Q: What does PBE+U give for KFeSi2O6 (C2/c)?
A: The volume of the unit cell (Z = 4) is 475.2 Å³.